strontium stannate (SrSnO$_3$) [Imma] by rigid-ion Morse (force field) -> unit cell volume 267.6 Å³, number of formula units Z 4, volume per atom 13.38 Å³
TiNb$_2$C [P6$_3$/mmc] by DFT (PBEsol) -> volume of the conventional unit cell (8 atoms) 117.9 Å³, volume per atom 14.74 Å³
MgZn3O4 [P-43m] by DFT (r2SCAN) -> unit cell volume (8 atoms) 94.56 Å³
Ba$_4$AgAuO$_4$F$_2$ [C2/m] by DFT (PBEsol) -> cell volume 527.2 Å³, number of atoms in the cell 24